Simulation summary

cubic Laves phase ScFe₂ | r²SCAN | conventional cell volume 349.0 Å³ | number of atoms in the cell 24
TaPd₂Ni (P4/mmm) | HSE12s | unit cell volume 56.94 Å³ | number of formula units Z 1
CeOsSi (P4/nmm) | r²SCAN | cell volume (Z = 2) 122.6 Å³ | volume per atom 20.44 Å³
Cs₄NaBiSe (R3m) | HSE06 | unit cell volume (hexagonal axes) 1180 Å³ | number of atoms in the cell 21 | volume per atom 56.17 Å³
Ti₄RhCo (P4/mmm) | r²SCAN | unit cell volume 88.94 Å³ | number of atoms in the cell 6
L12 FeNi₃ | PBEsol | unit cell volume (Z = 1) 42.40 Å³ | volume per atom 10.60 Å³
LuPt (Pnma) | r²SCAN | volume of the conventional unit cell (8 atoms) 165.6 Å³
C₅FeSe₅ (C2/c) | rVV10 | cell volume V 1069 Å³ | number of atoms in the cell 44
MgSnO₂ (P4mm) | rev-vdW-DF2 | conventional cell volume 71.82 Å³ | number of atoms in the cell 4
Cu₂InAlO₄ (P2/m) | LDA | unit-cell volume 91.17 Å³ | number of atoms in the cell 8
Sc₂Te₃ (R-3c) | PBEsol | unit cell volume (hexagonal axes) 874.8 Å³ | number of atoms in the cell 30 | volume per atom 29.16 Å³
Hf₂TiO₆ (P-3m1) | PBEsol | volume of the unit cell (Z = 1) 90.75 Å³
Nb3TaO8 (Pmmm) | PBEsol | unit cell volume 139.9 Å³ | number of formula units Z 1
cubic Mn3Ga (Fm-3m) | PBEsol (remark: not the ground state) | cell volume V 180.3 Å³ | number of formula units Z 4
InGa3Se4 (Cm) | PBE+D3(BJ) | cell volume V 411.4 Å³ | number of formula units Z 2
Sr₂CaZr₃O₉ (Pm) | PBEsol | volume of the unit cell 801.4 Å³ | number of formula units Z 4
GeAs₂Te₄ (R-3m) | r²SCAN+rVV10+SOC | cell volume (hexagonal axes, Z = 3) 583.3 Å³
Pb₃Ge₅ (Pmm2) | PBEsol | unit cell volume 233.1 Å³ | number of formula units Z 1 | volume per atom 29.13 Å³
Rb3PbBi3 (Cm) | r²SCAN | conventional cell volume (Z = 2) 630.1 Å³ | volume per atom 45.01 Å³
Na₂MnI₅Br (I4mm) | PET-OMat-S (machine-learned potential) | unit cell volume (18 atoms) 756.0 Å³ | volume per atom 42.00 Å³
Tl₂Ag₂ICl₃ (Fmm2) | r²SCAN+rVV10 | cell volume 853.8 Å³ | number of atoms in the cell 32
Dy₂Pd₃PbBi (R3m) | r²SCAN | volume of the unit cell (hexagonal axes) 465.1 Å³ | number of formula units Z 3 | volume per atom 22.15 Å³
CsSrBr₃ (R-3) | r²SCAN | unit cell volume (hexagonal axes) 1354 Å³ | number of formula units Z 6 | volume per atom 45.13 Å³
Cu₃Ge (P6₃/mmc) | MACE-MPA-0 (machine-learned potential) | unit cell volume (8 atoms) 103.1 Å³ | volume per atom 12.89 Å³